Al8Ga6IrMgSc16 (Fm-3m)
functional: DFT-PBEsol
conventional cell volume: 2367 Å³
number of formula units Z: 4
volume per atom: 18.49 Å³

Bi2InScO6 (R3)
functional: DFT (r2SCAN)
cell volume (hexagonal axes, Z = 3): 424.8 Å³
volume per atom: 14.16 Å³

CoMn5 (Amm2)
functional: DFT-PBEsol
volume of the conventional unit cell: 122.4 Å³
number of formula units Z: 2
volume per atom: 10.20 Å³

Hg2SnCdTe4 (P4/mmm)
functional: DFT-PBEsol
unit cell volume: 223.8 Å³
number of formula units Z: 1
volume per atom: 27.97 Å³